SevenNet-0 (machine-learned potential) predicts that titanium gallium chloride (TiGaCl6) [No. 148] has a cell volume V (hexagonal axes) of 571.6 Å³ and a number of atoms in the cell of 24. PET-OMAD-S (machine-learned potential) predicts that Au1 In1 Se1 Te1 [No. 1] has a cell volume V (Z = 2) of 220.8 Å³. r2SCAN gives scandium aluminum nitride (ScAl3N4) [No. 38] a cell volume V (16 atoms) of 188.7 Å³. r2SCAN predicts that VCrNi4 [Pmmm] has a cell volume V of 66.60 Å³ and a number of formula units Z of 1. r2SCAN gives copper tantalum oxide (CuTa2O6) [No. 71] a cell volume V of 425.5 Å³, a number of formula units Z of 4 and a volume per atom of 11.82 Å³. PBEsol gives C2 Mg3 O4 Ti3 [No. 164] a cell volume V (12 atoms) of 115.8 Å³. r2SCAN gives L12 LuGa3 a cell volume V (Z = 1) of 72.26 Å³ and a volume per atom of 18.06 Å³. LDA predicts that cubic BaSnO3 (remark: doubtful: the pseudopotential, basis or grid may have caused an error) has a cell volume V (5 atoms) of 69.19 Å³ and a volume per atom of 13.84 Å³.